## orthorhombic Fe₂Sc₃Ge₃ (Cmcm)
PBE results
conventional cell volume: 535.7 Å³
number of formula units Z: 4

## tetragonal TcZn₄N₅ (I4̄)
HSE06 results
conventional cell volume: 243.8 Å³
number of atoms in the cell: 20

## monoclinic Ga₂Ge₂O₇ (C2/m)
r2SCAN results
conventional cell volume: 247.3 Å³
number of atoms in the cell: 22

## ZrNbHgC (P63mc)
r2SCAN results
conventional cell volume: 134.4 Å³
number of atoms in the cell: 8

## Ge2H2Cl4 (P21/c)
rVV10 results
conventional cell volume (Z = 2): 363.8 Å³
volume per atom: 22.74 Å³

## Ba5PdAu4 (P4/mmm)
r2SCAN results
conventional cell volume: 310.5 Å³
number of formula units Z: 1

## orthorhombic CdPb₃SeTe₃ (Amm2)
GFN1-xTB (tight binding) results
remark: doubtful: it relaxed to a cell whose proportions differ from the given one's by over 8%
conventional cell volume (Z = 2): 462.1 Å³

## trigonal GePbC (P3̄m1)
PBEsol results
conventional cell volume (6 atoms): 120.7 Å³

## cubic CoBe (Pm3̄m)
MACE-MPA-0 (machine-learned potential) results
conventional cell volume (Z = 1): 17.31 Å³

## cubic SnO₂ (Fd3̄m)
PET-MAD-S 1.6 (machine-learned potential) results
conventional cell volume: 681.5 Å³
number of atoms in the cell: 24

## PbBi2Te2Se2 (R-3m)
HSE06+D3 results
conventional cell volume (hexagonal axes): 1252 Å³
number of formula units Z: 6

## hexagonal GaTi₂Si (P6₃/mmc)
PET-OMAD-S (machine-learned potential) results
conventional cell volume: 131.8 Å³
number of atoms in the cell: 8

## monoclinic NaCsI₂O₆ (Pm)
MACE-MPA-0+D3(BJ) (machine-learned potential) results
conventional cell volume: 194.4 Å³
number of formula units Z: 1
volume per atom: 19.44 Å³

## tetragonal SnCuAl₂ (P4mm)
PET-MAD-S 1.6 (machine-learned potential) results
conventional cell volume: 68.79 Å³
number of formula units Z: 1

## monoclinic NiCoSi₄ (C2/m)
PET-MAD-S 1.6 (machine-learned potential) results
conventional cell volume (Z = 4): 303.6 Å³
volume per atom: 12.65 Å³

## TaTe4 (P4/mcc)
LDA results
conventional cell volume (10 atoms): 277.5 Å³